{"compound": "Co3Ru", "space_group": "P-6m2, hexagonal", "method": "DFT (r2SCAN)", "elastic compliance sum S11 + S12 at 0 K [1/TPa]": 2.11, "compliance coefficient S13 (0 K) [1/TPa]": -0.73, "compliance coefficient S33 (0 K) [1/TPa]": 2.97}